First-principles data

YTa2Ga2 [I4/mmm] was studied in r²SCAN, where its ħω_p (intraband, unscreened) equals 5.18 eV, its lowest bare plasma energy over all polarisations equals 4.69 eV, its lowest plasmon energy ħω_pl equals 16.33 eV, its opaque-surface solar absorptance α_sol equals 46 %, its visible transmittance T_vis at a film thickness of 10 nm equals 34 % and its width of the photon-energy range with hyperbolic dispersion equals 0.00 eV. Hf5ZrAl3 [P63/mcm] was studied in r²SCAN, where its ħω_p (intraband, unscreened) equals 3.67 eV, its lowest bare plasma energy over all polarisations equals 3.26 eV, its lowest plasmon energy ħω_pl equals 16.58 eV, its opaque-surface solar absorptance α_sol equals 47 %, its visible transmittance T_vis at a film thickness of 10 nm equals 23 % and its width of the photon-energy range with hyperbolic dispersion equals 0.00 eV. UMnAl2 [#63] was studied in r²SCAN, where its ħω_p (intraband, unscreened) equals 2.52 eV, its lowest bare plasma energy over all polarisations equals 2.08 eV, its lowest plasmon energy ħω_pl equals 15.54 eV, its opaque-surface solar absorptance α_sol equals 48 %, its visible transmittance T_vis at a film thickness of 10 nm equals 20 % and its width of the photon-energy range with hyperbolic dispersion equals 0.00 eV. Within r²SCAN, ZrTaMoIr [#216] is found to have a ħω_p (intraband, unscreened) of 3.38 eV, a lowest plasmon energy ħω_pl of 14.49 eV, an opaque-surface solar absorptance α_sol of 41 %, a visible transmittance T_vis at a film thickness of 10 nm of 14 % and a mean ε2 over 800–2500 nm (interband only, no Drude term) of 35.